Calculated properties

We ran r2SCAN+rVV10 on YPoBr [Pmmn] and found that its yttrium 4d occupation number per atom is 1.8, its polonium 6p occupation number per atom is 4.5, its band center ε_6p − E_VBM of occupied Po states is -2.00 eV, its bromine 4p occupation number per atom is 5.4 and its band center ε_4p − E_VBM of occupied Br states is -3.72 eV.
When As4PbSe7 [P-3m1, #164] is calculated with r2SCAN0, the calculated minimum vertical band gap is 1.422 eV.
We ran HSE06 on Ag4Au4Pd [I4/mmm, #139] and found that its calculated electronic band gap is 0.00 eV.
When CuSc5Te8 [F-43m, #216] is calculated with HSE06, the ε_∞ is 8.64, the index of refraction is 2.94, the birefringence is 0.000, the below-gap reflectance is 0.242 and the high-frequency polarizability α_∞ is 72.6 Å³ per formula unit.